Simulation summary

Ba2Pd3CuSb4 (#115) / r²SCAN / formation enthalpy -0.8 eV atom⁻¹
CaZn2Al5 (#71) / r²SCAN / formation enthalpy -0.2 eV atom⁻¹
V6PdSn (Pm-3) / r²SCAN / formation enthalpy -0.1 eV atom⁻¹
MgAlO(PO4) (#14) / r²SCAN / formation enthalpy -3.0 eV atom⁻¹; vs measured: MgAlO(PO4) (phase not stated): formation enthalpy = -2394 kJ/mol
Pb2ZnSe2Te (P-3m1) / r²SCAN-L / formation enthalpy -0.5 eV atom⁻¹
SnSi2Ge (Imm2) / HSE06 / formation enthalpy 0.1 eV atom⁻¹
Mg3CdWO6 (#160) / LDA (remark: doubtful: it includes the strain energy of another functional's geometry) / formation enthalpy -2.2 eV atom⁻¹
Zn2Si2P2SbAs (#1) / MACE-MPA-0 (machine-learned potential) / formation enthalpy -0.2 eV atom⁻¹
HfRh3 (Pm-3m) / B3LYP / formation enthalpy -0.9 eV atom⁻¹
CsLu7S11 (#64) / RPBE / formation enthalpy -1.9 eV atom⁻¹
Y2PtAl (Amm2) / HSE06 (remark: doubtful: it includes the strain energy of another functional's geometry) / formation enthalpy -1.0 eV atom⁻¹
Cs2Ca3(SO4)4 (#14) / r²SCAN / formation enthalpy -2.3 eV atom⁻¹
Ba4Se3Te (#47) / r²SCAN / formation enthalpy -2.3 eV atom⁻¹
La2ScCu2 (#127) / r²SCAN / formation enthalpy -0.1 eV atom⁻¹
MgFePd14 (#123) / r²SCAN / formation enthalpy -0.2 eV atom⁻¹
CaY4Se7 (Cm) / PET-OMat-S (machine-learned potential) / formation enthalpy -1.9 eV atom⁻¹
CeAg2Se3 (#11) / r²SCAN+rVV10 / formation enthalpy -0.9 eV atom⁻¹
CsEuZnO3 (#63) / r²SCAN / formation enthalpy -2.2 eV atom⁻¹
NbSeO4 (#2) / r²SCAN+rVV10 / formation enthalpy -1.9 eV atom⁻¹
SrAu10In (#47) / r²SCAN / formation enthalpy -0.2 eV atom⁻¹
TiMo2Al (#216) / WC (remark: doubtful: it includes the strain energy of another functional's geometry) / formation enthalpy -0.2 eV atom⁻¹
Sc2ZnCoGa4 (#38) / MACE-MPA-0 (machine-learned potential) / formation enthalpy -0.5 eV atom⁻¹
KTlZn2F6 (#225) / AM05 (remark: doubtful: it includes the strain energy of another functional's geometry) / formation enthalpy -2.3 eV atom⁻¹
C17H16O2 (#2) / r²SCAN+rVV10 / formation enthalpy -0.1 eV atom⁻¹